First-principles data

Rb2PbUTe4 (P2/m) | r2SCAN+rVV10 | atomic volume: 39 A^3/atom
ordered Hg0.75Zn0.25Te (Pm), uniaxially strained by -3.6% along [100] | PET-MAD-S 1.6+D3(BJ) (machine-learned potential) | atomic volume: 33 A^3/atom
Co3RuAl4 (P4/mmm) | DFT-r2SCAN | atomic volume: 12 A^3/atom
Zn3InGaSe6 (R3m) | DFT (LDA) | atomic volume: 23 A^3/atom
CsLiAg2Br4 (I222) | PET-OMAD-S (machine-learned potential) | atomic volume: 31 A^3/atom
CaMn2Ga9 (P6/mmm) | DFT-r2SCAN | atomic volume: 18 A^3/atom
BaY2Mo4O16 (C2/c) | r2SCAN+rVV10 | atomic volume: 14 A^3/atom
SnVSe2 (P-6m2) | DFT-r2SCAN | atomic volume: 23 A^3/atom